Computed values

Task: estimate the DFT (r2SCAN) result for NaAuAl (space group Pnma).
Answer: unit cell volume (12 atoms) 238.6 Å³

Task: estimate the DFT (PBEsol) result for Mg3HgSe4 (space group Cmmm).
Answer: unit cell volume (16 atoms) 339.0 Å³

Task: estimate the DFT (r2SCAN) result for Ba2Cr5O10 (space group C2/m).
Answer: unit cell volume (Z = 2) 462.4 Å³

Task: estimate the SevenNet-l3i5 (machine-learned potential) result for Ni2VTaO6 (space group R3).
Answer: unit cell volume (hexagonal axes) 322.9 Å³ and number of formula units Z 3

Q: What does DFT (r2SCAN) give for Ta4NbRu (space group P4/mmm)?
A: The unit cell volume is 103.0 Å³ and the number of formula units Z is 1.

Q: What does revPBE give for MgPb2S2Se (space group Immm)?
A: The unit cell volume (12 atoms) is 306.5 Å³ and the volume per atom is 25.54 Å³.

Q: What does DFT (r2SCAN) give for Tl2HgF4 (space group P4/mmm)?
A: The unit cell volume is 126.1 Å³ and the number of atoms in the cell is 7.

Q: What does DFT (PBE) give for TiNbRu2 (space group Fm-3m)?
A: The unit cell volume (16 atoms) is 244.7 Å³.

Task: estimate the BLYP result for TaCuGa2 (space group P4/mmm).
Answer: unit cell volume (Z = 1) 63.32 Å³

Task: estimate the MACE-MPA-0 (machine-learned potential) result for B2Al2N3P (space group Pm).
Answer: unit cell volume 79.86 Å³ and number of formula units Z 1

Q: What does DFT (PBEsol) give for geikielite (MgTiO3) (space group R-3)?
A: The unit cell volume (hexagonal axes, Z = 6) is 306.5 Å³.

Task: estimate the rSCAN result for Sn5Ge7Si4 (space group P3m1).
Answer: unit cell volume 412.7 Å³ and number of formula units Z 1